Calculated properties

Within r2SCAN with spin–orbit coupling, CB electrons in BaNpO4(OH)·H2O (P-1, triclinic) (remark: The undoped crystal's own electrons and holes change the coefficient by 10 μV/K or more up to 10¹⁹ per cm³ at 900 K, and the second set's often at heavier doping and lower temperature too. Those values, of which some even have their sign reversed, hang on the gap, and on giving electrons and holes the same relaxation time. r2SCAN usually makes a gap too narrow. HSE06 gives these bands a gap of 3.18 eV; The electrons are so heavy that they may hop rather than move in bands, which the calculation assumes) is found to have a (PF/τ)_max (300 K) of 0.10 ×10¹⁰ W/(m K² s), a (PF/τ)_max (600 K) of 0.079 ×10¹⁰ W/(m K² s) and a (PF/τ)_max (900 K) of 0.064 ×10¹⁰ W/(m K² s).

Within r2SCAN+U, NiPuF6 (R-3) is found to have a single-crystal elastic constant C15 of -7.5 GPa.

CB electrons in delta′-strontium metasilicate was studied in r2SCAN with spin–orbit coupling, where its Seebeck coefficient α for a doping density of 1e+18/cm³ at 300 K equals -388 μV K⁻¹, its Seebeck coefficient α for a doping density of 1e+19/cm³ at 300 K equals -198 μV K⁻¹ and its Seebeck coefficient α for a doping density of 1e+20/cm³ at 300 K equals -61 μV K⁻¹.

C14H14N12O6Zn (P-1, triclinic) was studied in r2SCAN+rVV10 shifted to the HSE06 gap, where its direct absorption edge (α = 1 μm⁻¹) equals 4.18 eV, its computed absorption onset relative to the band gap equals 0.04 eV, its direct absorption edge (α = 10 μm⁻¹) equals 4.50 eV, its direct absorption coefficient at 589 nm equals 0.00 per μm and its limiting efficiency of a 0.5-micrometre-thick solar cell based on the direct absorption spectrum equals 0.0 %.

Interstitial P in ZrO2 (Pca21) (in the growth that favours it most) was studied in r2SCAN with HSE06 band edges, where its defect formation energy at the valence band maximum (q = +5) equals -9.56 eV, its defect formation energy at the valence band maximum (q = +4) equals -6.14 eV, its defect formation energy at the valence band maximum (q = +1) equals 2.17 eV, its defect formation energy at the valence band maximum (q = 0) equals 6.47 eV and its defect formation energy at the valence band maximum (q = -1) equals 9.77 eV.

Within BLYP, TiMo2 (Fd-3m, cubic) is found to have a lowest Γ-point phonon frequency excluding acoustic modes (imaginary reported as negative) of 144.7 cm⁻¹.

BaCaNiF7 (P21/c) was studied in r2SCAN+U, where its total magnetic moment per atom equals 0.0 μ_B/atom.

FrPtF6 (R-3m, rhombohedral) (+1% biaxial strain in the (0001) plane) was studied in HSE03 (remark: doubtful: the run may have ended in a false, metastable or unconverged electronic or spin state), where its mean density of states in a window of roughly ±0.2 eV centred on E_F equals 1.782 states/eV per atom, its energy difference ΔE with respect to the unstrained lattice equals 11.96 meV per atom and its mean in-plane stress σ_∥ (positive = tensile) equals 0.180 GPa.